{"formula": "wurtzite AlN", "sg": "P63mc", "case": "S on N's site next to interstitial N", "xc": "r²SCAN", "remark": "S_N–N_i(+4) has rearranged away from the named sites; S_N–N_i(+4) may not be converged", "metastable transition level above valence band (+4/+3) [eV]": 0.90}
{"formula": "beta-silicon nitride", "case": "C-vacancy pair (C(Si)–V(Si))", "xc": "r²SCAN", "remark": "C_Si–v_Si(-4) may not be converged; C_Si–v_Si can rearrange into a lower defect", "metastable transition level above valence band (-3/-4) [eV]": 2.72}
{"formula": "monoclinic zirconia", "sg": "P21/c, #14", "case": "Y-F pair (Y(Zr)–F(i))", "xc": "r²SCAN", "remark": "Y_Zr–F_i(0) can rearrange into a lower defect; the host may rearrange around Y_Zr–F_i(0); Y_Zr–F_i can rearrange into a lower defect", "metastable transition level above valence band (0/-1) [eV]": 1.10}
{"formula": "hafnon (hafnium silicate)", "case": "B-F pair (B(Si)–F(O))", "xc": "HSE06", "metastable transition level above valence band (0/-1) [eV]": 7.08, "metastable transition level below conduction band (0/-1) [eV]": 0.16, "metastable transition level above valence band (-1/-2) [eV]": 5.92, "metastable transition level below conduction band (-1/-2) [eV]": 1.32}